Calculated properties

| Formula | Symmetry | Functional | Result |
|---|---|---|---|
| Cs2PdI2Cl4 | I4/mmm | r2SCAN+rVV10 | electron DOS effective mass 0.68 m0; NC (300 K) 1.4e+19 cm⁻³; energy separation between the two lowest conduction bands 0.74 eV; effective mass of a hole (m*h) 1.4 m0; mh* (DOS) 4.8 m0; valence band effective density of states Nv at room temperature 2.6e+20 cm⁻³ |
| Cs2Cd2Te2Se | C2/m | r2SCAN+rVV10 | electron DOS effective mass 1.0 m0; NC (300 K) 2.6e+19 cm⁻³; energy separation between the two lowest conduction bands 0.63 eV; effective mass of a hole (m*h) 1.0 m0; mh* (DOS) 1.8 m0; valence band effective density of states Nv at room temperature 5.9e+19 cm⁻³ |
| Sn₃Bi₄ | P4̄3m, cubic | r2SCAN+rVV10 | electron DOS effective mass 0.063 m0; NC (300 K) 4e+17 cm⁻³; energy separation between the two lowest conduction bands 0.06 eV; effective mass of a hole (m*h) 0.37 m0; mh* (DOS) 2.1 m0; valence band effective density of states Nv at room temperature 7.4e+19 cm⁻³ |
| GdTaO4 | I41/a | DFT-r2SCAN | electron DOS effective mass 9.4 m0; NC (300 K) 7.2e+20 cm⁻³; energy separation to the next conduction band of the same spin 0.02 eV; effective mass of a hole (m*h) 3.1 m0; mh* (DOS) 5.9 m0; valence band effective density of states Nv at room temperature 3.6e+20 cm⁻³ |
| K2UO4 | I4/mmm | DFT-r2SCAN | electron DOS effective mass 31 m0; NC (300 K) 4.4e+21 cm⁻³; energy separation between the two lowest conduction bands 0.11 eV; effective mass of a hole (m*h) 5.7 m0; mh* (DOS) 5.6 m0; valence band effective density of states Nv at room temperature 3.3e+20 cm⁻³ |
| RbKPaCl₆ | P3̄1c, trigonal | r2SCAN+rVV10 | electron DOS effective mass 28 m0; NC (300 K) 3.7e+21 cm⁻³; energy separation to the next conduction band of the same spin 0.00 eV; energy of the opposite-spin conduction band minimum above the CBM 0.34 eV; mh* (DOS) 24 m0; valence band effective density of states Nv at room temperature 2.9e+21 cm⁻³ |
| Li₆O(AsO₄)Br | F4̄3m, cubic | DFT-r2SCAN | electron DOS effective mass 0.54 m0; NC (300 K) 1e+19 cm⁻³; energy separation between the two lowest conduction bands 2.71 eV; effective mass of a hole (m*h) 26 m0; mh* (DOS) 34 m0; valence band effective density of states Nv at room temperature 5e+21 cm⁻³ |
| K₃CaMn₂Cl₉ | P3̄m1, trigonal | r2SCAN+U+rVV10 | electron DOS effective mass 8.4 m0; NC (300 K) 6.1e+20 cm⁻³; energy separation to the next conduction band of the same spin 0.01 eV; effective mass of a hole (m*h) 6.4 m0; mh* (DOS) 11 m0; valence band effective density of states Nv at room temperature 9.5e+20 cm⁻³ |
| Ba₂CoN₂ | C2/m, monoclinic | DFT-r2SCAN | electron DOS effective mass 2.0 m0; NC (300 K) 7.3e+19 cm⁻³; energy separation to the next conduction band of the same spin 0.33 eV; effective mass of a hole (m*h) 2.1 m0; mh* (DOS) 3.3 m0; valence band effective density of states Nv at room temperature 1.5e+20 cm⁻³ |
| Si(SO₄)₂ | C2/m, monoclinic | r2SCAN+rVV10 | electron DOS effective mass 0.70 m0; NC (300 K) 1.5e+19 cm⁻³; energy separation between the two lowest conduction bands 2.42 eV; effective mass of a hole (m*h) 3.7 m0; mh* (DOS) 4.4 m0; valence band effective density of states Nv at room temperature 2.3e+20 cm⁻³ |
| NiCrSbO₆ | P4₂nm, tetragonal | r2SCAN+U | electron DOS effective mass 6.5 m0; NC (300 K) 4.1e+20 cm⁻³; energy separation to the next conduction band of the same spin 0.12 eV; effective mass of a hole (m*h) 2.5 m0; mh* (DOS) 11 m0; valence band effective density of states Nv at room temperature 9.7e+20 cm⁻³ |
| Ce6ZnSi2S14 | P3 | DFT-r2SCAN | electron DOS effective mass 5.3 m0; NC (300 K) 3.1e+20 cm⁻³; energy separation to the next conduction band of the same spin 0.00 eV; energy of the opposite-spin conduction band minimum above the CBM 0.24 eV; mh* (DOS) 26 m0; valence band effective density of states Nv at room temperature 3.3e+21 cm⁻³ |